Computed values

CaCdO2 (P4/mmm); r2SCAN; magnetic moment per formula unit 0.00 μB
K₁₁Zr₂₆N₃₉ (P1̄, no. 2); r2SCAN (remark: the magnetic order is undecided); magnetic moment per formula unit 1.53 μB
SrSn2As2 (R-3m); HSE06; magnetic moment per formula unit 0.00 μB
TiMoB₄ (Cmcm, no. 63); r2SCAN; magnetic moment per formula unit 0.00 μB
La₄Ag₃Zn (Pmm2, no. 25); r2SCAN; magnetic moment per formula unit 1.07 μB
Mn2CoS3O3 (Cm); HSE06 (remark: another spin order may be lower); magnetic moment per formula unit 5.13 μB
orthorhombic GeS; r2SCAN+D4; magnetic moment per formula unit 0.00 μB
TbPdAl (P6̄2m, no. 189); r2SCAN (remark: 4f moments left out); magnetic moment per formula unit 0.00 μB